DFT results

PET-MAD-S 1.6 (machine-learned potential) run on TiAuGa2 [P4/mmm, no. 123] finished: unit-cell volume (4 atoms) = 63.37 Å³